| Crystal | Space group | Theory | Result |
|---|---|---|---|
| C2H2Cl4 | P21/c | SevenNet-0+D3(BJ) (machine-learned potential) | unit-cell volume 279.5 Å³; number of atoms in the cell 16; volume per atom 17.47 Å³ |
| SiGe$_{7}$ | P$\bar{4}$m2, #115 | LDA | conventional cell volume 174.5 Å³; number of formula units Z 1 |
| LaNbSn$_{3}$ | P6$_{3}$/mmc, #194 | r2SCAN | unit cell volume 259.9 Å³; number of formula units Z 2 |
| TaRh$_{6}$Au$_{2}$ | Immm, #71 | PET-MAD-S 1.6 (machine-learned potential) | cell volume V (Z = 2) 267.8 Å³ |
| Mg$_{4}$ZnSe$_{5}$ | R3m, #160 | r2SCAN+rVV10 | cell volume (hexagonal axes) 758.7 Å³; number of formula units Z 3 |
| MgIr7 | Fm-3m | r2SCAN | unit cell volume (Z = 4) 456.0 Å³ |
| Y$_{3}$CuZn$_{2}$ | P$\bar{3}$m1, #164 | HSE06 | cell volume (Z = 1) 135.5 Å³; volume per atom 22.59 Å³ |
| Pr$_{3}$Mg$_{2}$Zn$_{9}$ | Immm, #71 | r2SCAN+rVV10 | cell volume V 545.7 Å³; number of formula units Z 2 |
| Sn$_{2}$HfSiO$_{8}$ | Cmmm, #65 | LDA | unit cell volume (Z = 2) 258.7 Å³ |
| MnAl | Pm$\bar{3}$m, #221 | PBEsol | cell volume V (Z = 1) 24.76 Å³ |
| Pb$_{2}$HfTiO$_{6}$ | Pmm2, #25 | PBE | volume of the conventional unit cell (10 atoms) 138.6 Å³ |
| CrAl$_{2}$Ga$_{2}$ | Fmmm, #69 | HISS | volume of the unit cell 347.0 Å³; number of atoms in the cell 20 |
| 3C-SiC | F-43m | MS2 | volume of the unit cell 83.10 Å³; number of atoms in the cell 8 |
| hcp Rb | P6$_{3}$/mmc, #194 | PBE | cell volume V 182.8 Å³; number of atoms in the cell 2 |
| In$_{6}$GaSb$_{7}$ | R3m, #160 | SevenNet-0 (machine-learned potential) | volume of the conventional unit cell (hexagonal axes, 42 atoms) 1495 Å³; volume per atom 35.60 Å³ |
| Tl$_{4}$SiS$_{4}$ | I$\bar{4}$, #82 | PBE | volume of the unit cell (Z = 2) 527.0 Å³; volume per atom 29.28 Å³ |
| Pb$_{2}$SnSe$_{2}$Te | Immm, #71 | r2SCAN | unit cell volume 365.0 Å³; number of atoms in the cell 12 |
| AlF3 | Pm-3m | PET-MAD-S 1.6 (machine-learned potential) | cell volume (4 atoms) 46.61 Å³ |
| high quartz (SiO$_{2}$) | - | PBEsol | unit cell volume 123.8 Å³; number of atoms in the cell 9 |
| YNi$_{2}$B$_{2}$C | I4/mmm, #139 | RPBE | unit-cell volume 133.7 Å³; number of formula units Z 2 |
| CuAgGa$_{4}$As$_{2}$S$_{4}$ | C222, #21 | r2SCAN | unit cell volume 503.3 Å³; number of formula units Z 2 |
| SiTi | I-4m2 | PET-OMAD-S (machine-learned potential) | cell volume V (Z = 2) 61.95 Å³ |
| half-Heusler TiNiSn | F-43m | PBE | volume of the unit cell (Z = 4) 211.5 Å³ |
| ZrTeHI | R3m | HSE06+D3 | unit cell volume (hexagonal axes, 12 atoms) 273.5 Å³ |
| ScCd$_{2}$ | Fd$\bar{3}$m, #227 | LDA | unit cell volume 495.3 Å³; number of atoms in the cell 24 |
| CaPbTi$_{2}$O$_{6}$ | Pmc2$_{1}$, #26 | HSE06 | cell volume 236.8 Å³; number of formula units Z 2; volume per atom 11.84 Å³ |
| AsP$_{3}$ | R3m, #160 | rev-vdW-DF2 | cell volume V (hexagonal axes, 12 atoms) 237.9 Å³; volume per atom 19.83 Å³ |
| Cd2SbBr | I-42d | r2SCAN | cell volume (Z = 4) 559.5 Å³ |
| BaCu$_{2}$GeS$_{4}$ | P3$_{1}$21, #152 | PBEsol | unit cell volume (Z = 3) 502.9 Å³ |
| Ba2SrSi6 | R-3 | LDA | unit-cell volume (hexagonal axes, Z = 3) 634.7 Å³; volume per atom 23.51 Å³ |
| Ca$_{2}$RuRhN$_{2}$ | Pmmm, #47 | HSE06 | volume of the conventional unit cell (6 atoms) 94.57 Å³ |
| Sn$_{2}$BiInSe$_{2}$S$_{3}$ | Cm, #8 | PET-OMat-S (machine-learned potential) | cell volume V (18 atoms) 503.4 Å³; volume per atom 27.96 Å³ |